Calculated properties

crystal	symmetry	method	remark	result
Y3C2Br	P-3m1	PET-OMat-S (machine-learned potential)	-	cell volume V (Z = 1) 118.7 Å³; volume per atom 19.78 Å³
InCrTeO6	P42nm	DFT (r2SCAN)	-	cell volume V (18 atoms) 204.7 Å³
tetragonal USbAs	P4/nmm, #129	PET-OMat-S (machine-learned potential)	-	cell volume V (6 atoms) 145.3 Å³
triclinic C32H34N2O2S2	P-1, #2	rVV10	doubtful: the cell isn't fully relaxed	cell volume V 643.8 Å³; number of atoms in the cell 72; volume per atom 8.941 Å³